Formula  Symmetry  Theory  Remark  Result
Rb2ICl  P4/mmm  PBE+D3  -  conventional cell volume 183.7 Å³; number of formula units Z 1
Sc5Rh2In4  Pbam  r2SCAN meta-GGA  -  volume of the conventional unit cell (Z = 2) 450.6 Å³
Rb2FCl  R-3m  HSE06 hybrid DFT  -  unit cell volume (hexagonal axes, Z = 3) 351.8 Å³
Fe3Ge  Pm-3m  DFT (PBEsol)  -  cell volume 46.54 Å³; number of formula units Z 1
Sr2PdGa3  Fmmm  r2SCAN meta-GGA  -  volume of the conventional unit cell (Z = 8) 1212 Å³
AgRh5Co6Al4  Cm  r2SCAN meta-GGA  doubtful: it relaxed to a cell whose proportions differ from the given one's by over 8%  volume of the conventional unit cell (Z = 2) 414.1 Å³; volume per atom 12.94 Å³
delafossite copper scandium oxide  R-3m  r²SCAN+rVV10  -  volume of the conventional unit cell (hexagonal axes, 12 atoms) 151.2 Å³; volume per atom 12.60 Å³
BiCu3Mn4O12  Im-3  r2SCAN meta-GGA  -  volume of the unit cell (Z = 2) 385.2 Å³
Be11CrO12  P4_2/mmc  r²SCAN+U  -  volume of the conventional unit cell 345.1 Å³; number of atoms in the cell 48
Sc6Zr2WC8  C2/m  r2SCAN meta-GGA  -  unit-cell volume (34 atoms) 451.5 Å³
LiAgS  Cmme  r²SCAN+D3(BJ)-ATM  -  conventional cell volume (Z = 4) 223.3 Å³
Ba2LaOsO6  R-3  r2SCAN meta-GGA  -  unit-cell volume (hexagonal axes, Z = 3) 474.6 Å³